Sr8PtN4 (R-3m)
functional: r2SCAN+rVV10
sunlight absorbed by an opaque piece: 72 %
daylight through a 10 nm film: 57 %
width of hyperbolic range: 0.00 eV
mean interband ε2 from 800 to 2500 nm: 6.1

Cu$_{2}$Tl$_{2}$GeTe$_{4}$ (Fmm2)
functional: r2SCAN+rVV10
sunlight absorbed by an opaque piece: 58 %
daylight through a 10 nm film: 33 %
width of hyperbolic range: 0.00 eV
mean interband ε2 from 800 to 2500 nm: 8.6

tetragonal YC$_{2}$
functional: r2SCAN meta-GGA
sunlight absorbed by an opaque piece: 12 %
daylight through a 10 nm film: 83 %
width of hyperbolic range: 0.27 eV
mean interband ε2 from 800 to 2500 nm: 0.98

CuSbTe (Pnma)
functional: r2SCAN+rVV10
sunlight absorbed by an opaque piece: 57 %
daylight through a 10 nm film: 31 %
width of hyperbolic range: 0.00 eV
mean interband ε2 from 800 to 2500 nm: 12

WTa$_{2}$Te$_{6}$ (C2/m)
functional: r2SCAN+rVV10
sunlight absorbed by an opaque piece: 61 %
daylight through a 10 nm film: 34 %
width of hyperbolic range: 0.00 eV
mean interband ε2 from 800 to 2500 nm: 13

Sn$_{3}$Ca$_{2}$Sr$_{5}$N$_{2}$ (Cmmm)
functional: r2SCAN meta-GGA
sunlight absorbed by an opaque piece: 62 %
daylight through a 10 nm film: 35 %
width of hyperbolic range: 0.00 eV
mean interband ε2 from 800 to 2500 nm: 6.0

ZrSc$_{2}$Se$_{4}$ (C2/m)
functional: r2SCAN meta-GGA
sunlight absorbed by an opaque piece: 65 %
daylight through a 10 nm film: 68 %
width of hyperbolic range: 0.00 eV
mean interband ε2 from 800 to 2500 nm: 17